Computed values

- CaBa2Na3P2As [#38]: DFT-r2SCAN unit-cell volume (Z = 2) 486.1 Å³, volume per atom 27.00 Å³
- InBiLi4O6 [#5]: DFT-r2SCAN unit-cell volume 251.8 Å³, number of atoms in the cell 24
- Ca2BN5 [#166]: DFT-HSE06 unit-cell volume (hexagonal axes) 373.9 Å³, number of atoms in the cell 24, volume per atom 15.58 Å³
- MgBaSe2O6 [#148]: DFT-PBEsol unit-cell volume (hexagonal axes) 443.1 Å³, number of formula units Z 3, volume per atom 14.77 Å³
- PbZnSeTe [#156]: DFT-PBE unit-cell volume (Z = 1) 134.8 Å³
- åkermanite (dicalcium magnesium disilicate): B3LYP unit-cell volume (24 atoms) 313.0 Å³, volume per atom 13.04 Å³
- W4Si3Ge5 [#44]: r2SCAN+SOC unit-cell volume 346.5 Å³, number of atoms in the cell 24, volume per atom 14.44 Å³
- Sn8NaRb4TeBr3Cl16 [#1]: HSEsol unit-cell volume (33 atoms) 1043 Å³